Simulation summary

| Compound | Space group | Theory | Result |
|---|---|---|---|
| Ti₄ON | I4₁md | r2SCAN meta-GGA | cell volume 293.5 Å³; number of formula units Z 4 |
| CoCu₅ | P2/m | HSE06 hybrid DFT | cell volume (6 atoms) 72.75 Å³; volume per atom 12.13 Å³ |
| phosphorus pentachloride | C2/m | r2SCAN+rVV10 | cell volume 891.7 Å³; number of formula units Z 6; volume per atom 24.77 Å³ |
| Pd2NiSb6 | P-31m | r2SCAN meta-GGA | cell volume (Z = 1) 208.8 Å³ |
| AlZrTaO₆ | P4₂nm | MACE-MPA-0 (machine-learned potential) | cell volume 206.4 Å³; number of atoms in the cell 18 |
| SrBiAgSe₃ | Cmcm | r2SCAN meta-GGA | cell volume (Z = 4) 637.6 Å³ |
| Hf6CdAg5 | Cmm2 | DFT (PBEsol) | cell volume (Z = 2) 458.2 Å³ |
| indium(I) bromide | Cmcm | rev-vdW-DF2 | cell volume 257.5 Å³; number of formula units Z 4 |
| ZrAlMoN₃ | I4mm | DFT-LDA | cell volume 118.9 Å³; number of atoms in the cell 12 |
| Sr4CaCl10 | Immm | r2SCAN meta-GGA | cell volume 834.6 Å³; number of atoms in the cell 30; volume per atom 27.82 Å³ |
| SrHf₂N₃ | P3̄m1 | r2SCAN meta-GGA | cell volume 79.62 Å³; number of formula units Z 1 |
| CuAl3As2Se2 | P-4m2 | r2SCAN+rVV10 | cell volume (8 atoms) 176.2 Å³ |